compound & symmetry & functional & result \\
\hline
trigonal Mn2TlCs3Br9 & P-3m1 & HSE06 & largest absolute integrated magnetization in any Mn atomic sphere 4.47 μB; largest absolute integrated magnetization in any Tl atomic sphere 0.16 μB \\
trigonal ReCrSrO6 & P312 & HSE06 & largest absolute integrated magnetization in any Cr atomic sphere 2.42 μB \\
monoclinic PtSr2K3O6 & C2/m & HSE06 & largest absolute integrated magnetization in any Pt atomic sphere 0.41 μB; largest absolute integrated magnetization in any O atomic sphere 0.11 μB \\
rhombohedral Co3MnSi4 & R3 & HSE06 & largest absolute integrated magnetization in any Co atomic sphere 1.09 μB; largest absolute integrated magnetization in any Mn atomic sphere 0.78 μB \\